Compound  Symmetry  System  Functional  Remark  Result
alpha-AgGaO2  R-3m  Cr substituting for Ga, 25% Cr  r2SCAN meta-GGA  -  net μ_spin per cell 3 μB
In2Ga3P4Sb  P1  neutral In vacancy (site 1 of 2), 30-atom cell  r²SCAN+rVV10  doubtful  net μ_spin per cell 1 μB
Zn4P6N12Se  I-43m  neutral nitrogen vacancy (VN), calculated in a cell of 46 atoms  LMBJ  -  net μ_spin per cell 1 μB; largest local spin magnetic moment μ_spin 0.240 μB
TiS3  P21/m  germanium-on-sulfur substitution (GeS) (site 2 of 3), on 1 of 24 sublattice sites  r²SCAN+rVV10  -  net μ_spin per cell 0.000 μB; largest local spin magnetic moment μ_spin 0.269 μB
YScIn2N4  P2/m  neutral nitrogen vacancy (VN) (next to 3 In, 2 Sc and 1 Y), calculated in a cell of 32 atoms  DFT (PBEsol)  doubtful  net μ_spin per cell 0.396 μB; largest local spin magnetic moment μ_spin 0.034 μB
Al6P4AsSb  Pm  neutral arsenic vacancy (VAs), calculated in a cell of 48 atoms  r2SCAN meta-GGA  -  net μ_spin per cell 1 μB; largest local spin magnetic moment μ_spin 0.194 μB
Sr4HfCoO8  Cmmm  neutral native oxygen interstitial (O_i), calculated in a cell of 28 atoms  r2SCAN meta-GGA  -  net μ_spin per cell 2 μB; largest local spin magnetic moment μ_spin 0.848 μB
BaVSnF6  P1  neutral Sn interstitial, 27-atom cell  vdW-DF2  -  net μ_spin per cell 8.998 μB; largest local spin magnetic moment μ_spin 2.455 μB
Lu3TaO7  C2221  titanium-on-lutetium substitution (TiLu) (7-fold site), on 1 of 12 sublattice sites  DFT (PBEsol)  -  net μ_spin per cell 1 μB; largest local spin magnetic moment μ_spin 0.413 μB
V3O7  Pmmn  neutral oxygen vacancy (Vac_O) (site 2 of 3), calculated in a cell of 40 atoms  BEEF-vdW  doubtful  net μ_spin per cell 5.999 μB; largest local spin magnetic moment μ_spin 1.161 μB
In5Ga3Te4Se4  Cm  neutral indium vacancy (VIn) (site 5 of 5), calculated in a cell of 48 atoms  DFT-LDA  doubtful: the moment doesn't fit the electron count, so bands are partly filled on this k-mesh  net μ_spin per cell 0.522 μB; largest local spin magnetic moment μ_spin 0.140 μB
BaMoO4  I41/amd  vanadium-on-molybdenum substitution, on 1 of 8 sublattice sites  vdW-DF-cx  -  net μ_spin per cell 1 μB; largest local spin magnetic moment μ_spin 0.251 μB